DFT results

Calculations on the cubic MgAl$_2$O$_4$(110)/cubic ZnSe(110) heterojunction with r2SCAN+rVV10 with HSE06 band edges yield a valence offset (film less substrate) of -2.79 eV and a conduction offset (film less substrate) of 2.14 eV.

Calculations on a V$_{N}$ center in BeGeN$_2$ [Pna2$_1$] (Wyck. 4a, frac. coords. 0.07 0.12 0.37) with r2SCAN with HSE06 band edges (remark: further charges may be stable) yield an emission width at 300 K (hole capture at charge 0) of 0.55 eV.